Simulation summary

When the beryllium aluminum oxide Be$_{2}$Al$_{6}$O$_{11}$ (P-1) is calculated with r²SCAN, the ρ is 3.75 g cm⁻³, the energy above the convex hull of competing phases is 62 meV/atom and the cohesive energy is 6.37 eV/atom. We ran r2SCAN+rVV10 on a-(HfO$_{2}$)$_{0.824}$(Ta$_{2}$O$_{5}$)$_{0.176}$ (remark: a learned potential made the glass) and found that its mass density is 8.83 g cm⁻³. We ran r²SCAN on AlSiCN (Pmn2$_{1}$) and found that its ρ is 3.24 g cm⁻³, its energy above the convex hull of competing phases is 26 meV/atom and its cohesive energy is 6.10 eV/atom. We ran r²SCAN on the silver cadmium oxide Ag$_{2}$CdO$_{4}$ (I4$_{1}$/a) and found that its ρ is 7.52 g cm⁻³, its energy above the convex hull of competing phases is -17 meV/atom and its cohesive energy is 3.05 eV/atom. When a-(In$_{2}$O$_{3}$)$_{0.471}$(ZnO)$_{0.324}$(SnO$_{2}$)$_{0.206}$ is calculated with r2SCAN+rVV10 (remark: a learned potential made the glass), the mass density is 6.63 g cm⁻³. We ran r2SCAN+rVV10 on a-Ti₀.₄₃La₀.₃₁Ta₀.₂₁Nb₀.₀₅O₁.₉₇₅ (remark: a learned potential made the glass) and found that its mass density is 5.823 g cm⁻³, its Young's modulus is 98.884 GPa, its average cation coordination number is 6.319, its average bond distance is 2.164 Å and its per-atom formation energy is -3.413 eV/atom. When PtSbAs (P2$_{1}$3) is calculated with r²SCAN, the ρ is 10.61 g cm⁻³, the energy above the convex hull of competing phases is 19 meV/atom and the cohesive energy is 4.24 eV/atom. We ran r²SCAN on Pr$_{2}$Co$_{14}$Al$_{3}$ intermetallic (R-3m) and found that its ρ is 7.67 g cm⁻³, its energy above the convex hull of competing phases is 123 meV/atom and its N(E$_{F}$) is 0.98 per eV per atom. When a-Ge$_{38}$As$_{31}$Te$_{31}$ is calculated with r2SCAN+rVV10 (remark: a learned potential made the glass), the mass density is 5.26 g cm⁻³. When Co5Si9P (P-1) is calculated with r²SCAN, the ρ is 5.15 g cm⁻³, the energy above the convex hull of competing phases is 13 meV/atom, the cohesive energy is 5.00 eV/atom and the N(E$_{F}$) is 0.27 per eV per atom. We ran r2SCAN+rVV10 on Al$_{2}$DyPBr$_{6}$ (Ccce) and found that its ρ is 3.77 g cm⁻³ and its energy above the convex hull of competing phases is 141 meV/atom. When InGeF$_{7}$ (P-1) is calculated with r²SCAN, the ρ is 4.88 g cm⁻³, the energy above the convex hull of competing phases is -36 meV/atom and the cohesive energy is 4.07 eV/atom. We ran r²SCAN on Sc2Ge2O7 (P21/c) and found that its ρ is 4.22 g cm⁻³, its energy above the convex hull of competing phases is 79 meV/atom and its cohesive energy is 5.94 eV/atom. We ran r²SCAN on Mo$_{3}$Na$_{2}$Te$_{3}$O$_{16}$ (C2) and found that its ρ is 4.78 g cm⁻³, its energy above the convex hull of competing phases is 9 meV/atom and its cohesive energy is 4.72 eV/atom. We ran r²SCAN on Hf$_{11}$Ge$_{2}$N$_{10}$ (R-3m) and found that its ρ is 12.94 g cm⁻³, its cohesive energy is 7.13 eV/atom and its N(E$_{F}$) is 0.133 per eV per atom. We ran r²SCAN on Rh$_{2}$HfAsP (P3m1) (superlattice period 1 + 1) and found that its ρ is 9.977 g cm⁻³, its ⟨d$_{NN}$⟩ is 2.419 Å, its cell parameter a is 3.934 Å, its length of lattice vector c is 6.086 Å, its P–neighbour distance averaged over the 7 closest atoms is 2.492 Å and its As–neighbour distance averaged over the 7 closest atoms is 2.564 Å. When Co$_{65}$Hf$_{14}$Cr$_{6}$B$_{15}$ metallic glass is calculated with r²SCAN (remark: a learned potential made the glass), the mass density is 9.80 g cm⁻³. We ran r2SCAN+rVV10 on a-Si$_{11}$As$_{31}$Se$_{31}$S$_{27}$ (remark: a learned potential made the glass) and found that its mass density is 3.519 g cm⁻³, its Young's modulus is 15.024 GPa, its average coordination number Z is 2.533, its average bond distance is 2.322 Å and its per-atom formation energy is -0.214 eV/atom. When a-(Ta$_{2}$O$_{5}$)$_{0.272}$(HfO$_{2}$)$_{0.529}$(Sc$_{2}$O$_{3}$)$_{0.199}$ is calculated with r2SCAN+rVV10 (remark: a learned potential made the glass), the mass density is 7.48 g cm⁻³. When Mg2Al2Se3S2 (P-3m1) is calculated with optB86b-vdW, the ρ is 3.36 g cm⁻³ and the energy above the convex hull of competing phases is 6 meV/atom. When the potassium sodium arsenide KNa$_{2}$As (R3m) is calculated with r²SCAN, the ρ is 2.072 g cm⁻³, the ⟨d$_{NN}$⟩ is 3.033 Å, the cell parameter a is 5.045 Å, the length of lattice vector c is 17.45 Å and the avg. NN distance at the As site (10 neighbors) is 3.259 Å. We ran r2SCAN+rVV10 on MnC₆O₂N₆H₈ (C2/m) and found that its ρ is 1.66 g cm⁻³, its energy above the convex hull of competing phases is 295 meV/atom and its cohesive energy is 4.66 eV/atom. When the yttrium rhodium silicide Y$_{3}$Rh$_{2}$Si$_{3}$ (Cmcm) is calculated with r²SCAN, the ρ is 6.04 g cm⁻³, the energy above the convex hull of competing phases is 5 meV/atom, the cohesive energy is 5.71 eV/atom and the N(E$_{F}$) is 0.47 per eV per atom. We ran r²SCAN on Ti$_{4}$AlSi$_{2}$N$_{8}$ (P6$_{3}$mc) and found that its ρ is 4.28 g cm⁻³, its energy above the convex hull of competing phases is 85 meV/atom, its cohesive energy is 6.24 eV/atom and its N(E$_{F}$) is 0.22 per eV per atom. When Mg3Zr (P4/nmm) is calculated with r²SCAN (remark: elastically unstable), the ρ is 2.99 g cm⁻³. When Na2TcPb (R3m) is calculated with r²SCAN, the ρ is 5.65 g cm⁻³, the energy above the convex hull of competing phases is 61 meV/atom, the cohesive energy is 2.93 eV/atom and the N(E$_{F}$) is 0.53 per eV per atom. We ran a learned potential on a-Si$_{0.7}$Sc$_{0.3}$O$_{1.688}$N$_{0.108}$ and found that its mass density is 2.659 g cm⁻³, its total atomic number density is 72.620 atoms/nm³ and its average cation coordination number is 4.441. We ran r²SCAN on the zirconium rhodium indium germanide Zr$_{3}$RhIn$_{3}$Ge$_{2}$ (P-62m) and found that its ρ is 8.183 g cm⁻³, its ⟨d$_{NN}$⟩ is 2.767 Å, its cell parameter a is 7.155 Å, its length of lattice vector c is 3.966 Å and its avg. NN distance at the In site (12 neighbors) is 3.018 Å. We ran r²SCAN on Li2CaO (P4/nmm) and found that its ρ is 1.68 g cm⁻³, its energy above the convex hull of competing phases is 21 meV/atom, its cohesive energy is 3.61 eV/atom and its N(E$_{F}$) is 0.25 per eV per atom. When a-Sb$_{43}$S$_{57}$ is calculated with r2SCAN+rVV10 (remark: a learned potential made the glass), the mass density is 4.193 g cm⁻³, the Young's modulus is 19.643 GPa, the average coordination number Z is 2.497, the average bond distance is 2.521 Å and the per-atom formation energy is -0.190 eV/atom. We ran r2SCAN+rVV10 on a-(ZnO)$_{0.58}$(SnO$_{2}$)$_{0.24}$(MgO)$_{0.18}$ (remark: a learned potential made the glass) and found that its mass density is 5.54 g cm⁻³. We ran r²SCAN on NaCu3O4 (Pm-3n) and found that its ρ is 5.84 g cm⁻³, its energy above the convex hull of competing phases is 37 meV/atom, its cohesive energy is 3.94 eV/atom and its N(E$_{F}$) is 0.29 per eV per atom.